rhodium by r²SCAN0 -> volume of the conventional unit cell (4 atoms) 53.36 Å³, volume per atom 13.34 Å³
monoclinic Ba$_{6}$RhIn$_{2}$ (space group P2$_{1}$/c, #14) by DFT (r2SCAN) -> volume of the unit cell 838.8 Å³, number of atoms in the cell 18
Pr3Y2Pt3 (space group P63/mcm) by DFT (r2SCAN) -> cell volume V (16 atoms) 412.8 Å³, volume per atom 25.80 Å³
tetragonal ordered Hf$_{0.5}$Zr$_{0.5}$Se$_{2}$ (space group I$\bar{4}$m2, #119) by MACE-MPA-0+D3(BJ) (machine-learned potential) -> volume of the conventional unit cell 301.6 Å³, number of atoms in the cell 12
hexagonal Re$_{2}$B$_{3}$ (space group P6$_{3}$/mmc, #194) by DFT (r2SCAN) -> unit-cell volume (Z = 2) 96.80 Å³, volume per atom 9.680 Å³
ε-Cu$_{3}$Sn (space group Pmmn, #59) by SevenNet-l3i5 (machine-learned potential) -> cell volume V (8 atoms) 115.3 Å³
ScHfAl3C4 (space group P63mc) by DFT (r2SCAN) -> conventional cell volume 212.8 Å³, number of formula units Z 2, volume per atom 11.82 Å³
orthorhombic ZrInSn (space group Cmcm, #63) by MACE-MPA-0 (machine-learned potential) -> cell volume V 275.3 Å³, number of formula units Z 4
triclinic C$_{11}$H$_{21}$O$_{2}$P (space group P$\bar{1}$, #2) by r²SCAN+rVV10 -> unit-cell volume 578.9 Å³, number of formula units Z 2, volume per atom 8.270 Å³
BaLa2O2 (space group I4/mmm) by r²SCAN-L (remark: doubtful: the cell isn't fully relaxed) -> unit cell volume 340.6 Å³, number of formula units Z 2, volume per atom 34.06 Å³
orthorhombic CsRbPdBrCl$_{5}$ (space group Imm2, #44) by PET-OMAD-S+D3(BJ) (machine-learned potential) -> cell volume (18 atoms) 470.7 Å³
orthorhombic Fr$_{4}$CuBr$_{3}$ (space group Cmmm, #65) by vdW-DF2 -> conventional cell volume 870.9 Å³, number of formula units Z 2
hexagonal Ag$_{2}$PdSn (space group P$\bar{6}$m2, #187) by DFT-PBEsol -> unit cell volume (Z = 1) 72.68 Å³
KRuO2F (space group I41/a) by DFT (r2SCAN) -> unit-cell volume (40 atoms) 570.8 Å³
hexagonal Ti$_{2}$NiAl$_{3}$ (space group P6$_{3}$/mmc, #194) by EAM (force field) (remark: doubtful: it relaxed to a cell whose proportions differ from the given one's by over 8%) -> unit cell volume 191.6 Å³, number of atoms in the cell 12, volume per atom 15.96 Å³
RuGe (space group Pm-3m) by DFT-PBEsol -> volume of the unit cell (Z = 1) 27.60 Å³, volume per atom 13.80 Å³
tetragonal AgCuZnSnTe$_{4}$ (space group I$\bar{4}$, #82) by r²SCAN+rVV10 -> unit cell volume 479.2 Å³, number of atoms in the cell 16
rhombohedral Mg$_{3}$InTe$_{4}$ (space group R$\bar{3}$m, #166) by DFT (r2SCAN) -> volume of the conventional unit cell (hexagonal axes, Z = 3) 656.6 Å³, volume per atom 27.36 Å³
trigonal TlEu$_{2}$S$_{3}$ (space group P$\bar{3}$m1, #164) by r²SCAN+rVV10 -> unit cell volume (6 atoms) 158.9 Å³
orthorhombic BaGdAuSe$_{3}$ (space group Cmcm, #63) by r²SCAN+rVV10 -> cell volume V 640.3 Å³, number of atoms in the cell 24, volume per atom 26.68 Å³
cotunnite (PbCl2) (space group Pnma) by r²SCAN+rVV10 -> unit-cell volume 309.5 Å³, number of formula units Z 4
tetragonal YGaPbSi (space group P4/mmm, #123) by DFT (r2SCAN) -> cell volume (Z = 2) 177.7 Å³, volume per atom 22.22 Å³
orthorhombic MgAuSn$_{2}$ (space group Cmcm, #63) by DFT (r2SCAN) -> cell volume V 372.5 Å³, number of formula units Z 4
orthorhombic TbAsS (space group Pnma, #62) by DFT (r2SCAN) -> unit cell volume (12 atoms) 251.2 Å³, volume per atom 20.93 Å³